Computed values

At the r²SCAN level, Zn$_{3}$Ba$_{2}$Sb$_{2}$O$_{2}$ (I4/mmm) shows a V/N of 21 A^3/atom.
At the r2SCAN+SOC level, free holes in Zn$_{4}$P$_{6}$N$_{12}$Te (I-43m) (remark: The holes are so heavy that they may hop rather than move in bands, which the calculation assumes) shows a Seebeck coefficient S at T = 300 K and doping concentration 1e+18 cm⁻³ of 764 μV K⁻¹, a Seebeck coefficient S at T = 300 K and doping concentration 1e+19 cm⁻³ of 566 μV K⁻¹, a Seebeck coefficient S at T = 300 K and doping concentration 1e+20 cm⁻³ of 367 μV K⁻¹ and a Seebeck coefficient S at T = 300 K and doping concentration 1e+21 cm⁻³ of 171 μV K⁻¹.
According to r²SCAN, Zn$_{4}$Ca$_{8}$Ge$_{5}$Si$_{3}$O$_{28}$ (P1) has a distance to the convex hull of 3 meV atom⁻¹, a cohesive energy per atom of 5.44 eV atom⁻¹ and a D$_{calc}$ of 3.98 g/cm³.
At the r2SCAN+rVV10 level, PuK$_{3}$P$_{2}$S$_{8}$ (P2$_{1}$/c) shows a calculated minimum vertical gap between the valence and conduction bands of 0.85 eV and a calculated band gap including spin-orbit coupling of 0.71 eV.
At the r²SCAN level, AlP (001) contacted by Ho shows an interface energy per unit area of -2.40 J/m^2.
At the MACE-MPA-0 (machine-learned potential) level, Pb$_{2}$Pd$_{2}$SeS (P2$_{1}$) (4/4 superlattice) shows a Voigt–Reuss–Hill shear modulus of 14.93 GPa, an E$_{Hill}$ of 41.30 GPa, a ν (Hill average) of 0.383, an aggregate compressional wave velocity V$_{P}$ of 2.933 km/s, a transverse sound velocity v$_{t}$ of the polycrystalline aggregate of 1.278 km/s and a Debye temperature from elastic constants of 152.6 K.
At the PBE+D3 level, ZnO shows an E$_{form}$ of -1.4 eV atom⁻¹. When it is measured, the formation enthalpy is -348 kJ/mol (298 K).
According to r2SCAN+SOC, electrons in USb2O6 (C2/m) (remark: The undoped crystal's own electrons and holes change the coefficient by 10 μV/K or more up to 10¹⁹ per cm³ at 900 K, and the second set's often at heavier doping and lower temperature too. Those values, of which some even have their sign reversed, hang on the gap, and on giving electrons and holes the same relaxation time. r2SCAN usually makes a gap too narrow. HSE06 gives these bands a gap of 2.43 eV; The electrons are so heavy that they may hop rather than move in bands, which the calculation assumes) has a Seebeck coefficient S at T = 900 K and doping concentration 1e+18 cm⁻³ of 656 μV K⁻¹, a Seebeck coefficient S at T = 900 K and doping concentration 1e+19 cm⁻³ of -452 μV K⁻¹, a Seebeck coefficient S at T = 900 K and doping concentration 1e+20 cm⁻³ of -452 μV K⁻¹ and a Seebeck coefficient S at T = 900 K and doping concentration 1e+21 cm⁻³ of -254 μV K⁻¹.
According to r²SCAN, NH6AsO4 (I-42d) has a Tr(ε$_{∞}$)/3 of 2.47.
At the r2SCAN shifted to the HSE06 gap level, W$_{3}$Gd$_{2}$O$_{12}$ (C2/c) shows a n$_{∞}$ of 2.03, a high-frequency dielectric constant of 4.12, a real part of the complex refractive index at 589 nm of 2.07, an optical anisotropy Δn in the long-wavelength limit of 0.063, a Δn(589 nm) of 0.069 and an Abbe number V$_{d}$ of 34.
At the r²SCAN level, RhCuSr$_{2}$O$_{6}$ (I4/m) shows a molecular-field ordering temperature of 517 K and a magnon bandwidth W of 305 meV.
According to r2SCAN+rVV10, CdTlClF$_{2}$ (P4mm) has a distance to the convex hull of 62 meV atom⁻¹, a cohesive energy per atom of 3.30 eV atom⁻¹, a D$_{calc}$ of 6.27 g/cm³ and a formation energy with SOC of -1.902 eV atom⁻¹.